Calculated properties

crystal	symmetry	theory	remark	result
Hg$_2$SSe	P3m1	PBEsol	doubtful	cell volume 218.0 Å³; number of atoms in the cell 8
K$_2$SnO$_3$ (potassium metastannate)	Pnma	r2SCAN	-	unit cell volume 418.8 Å³; number of atoms in the cell 24
PdFe5B2	Immm	HSE06	doubtful: it relaxed to a cell whose proportions differ from the given one's by over 8%	volume of the unit cell (16 atoms) 183.3 Å³; volume per atom 11.45 Å³
Ga$_3$AlSbAs$_3$	Pm	r2SCAN	-	volume of the unit cell (8 atoms) 193.9 Å³
V$_3$Mo$_5$	Im$\bar{3}$m	PBEsol	-	cell volume V (Z = 2) 229.6 Å³
SrRh2	Fd-3m	r2SCAN	-	cell volume 455.3 Å³; number of formula units Z 8
HfZrAg	P4/nmm	r2SCAN	-	unit cell volume (6 atoms) 124.8 Å³
ZnNi$_2$O$_4$	Imma	PBEsol	-	unit cell volume (28 atoms) 272.1 Å³; volume per atom 9.717 Å³
BaPt2In	R-3m	PBEsol	-	unit cell volume (hexagonal axes, Z = 3) 301.9 Å³
BP	Fmm2	rev-vdW-DF2	-	unit cell volume (Z = 4) 131.1 Å³
HoMnO$_3$ (holmium manganite)	P6$_3$cm	PBE+U	-	unit-cell volume (30 atoms) 382.8 Å³
Ru3O4	P2/m	r2SCAN	-	unit-cell volume (Z = 11) 850.9 Å³; volume per atom 11.05 Å³